DFT results

formula, space group, theory, result
Sr3MgCoO6, C2/c, r²SCAN+U, root-mean-square displacement of strontium atoms along a at 298 K 0.072 Å; rms displacement of Sr along the b axis at 298 K 0.071 Å; root-mean-square displacement of strontium along the c axis at 298 K 0.072 Å; root-mean-square displacement of magnesium atoms along a at 298 K 0.071 Å; rms displacement of Mg along the b axis at 298 K 0.078 Å; root-mean-square displacement of magnesium along the c axis at 298 K 0.076 Å
In4SbP3, P-43m, r2SCAN, V/N 28 Å3/atom